- Co3Ni2AgAl15 (Cm): optB88-vdW (remark: another spin order may be lower) magnetic moment 1.29 μB per formula unit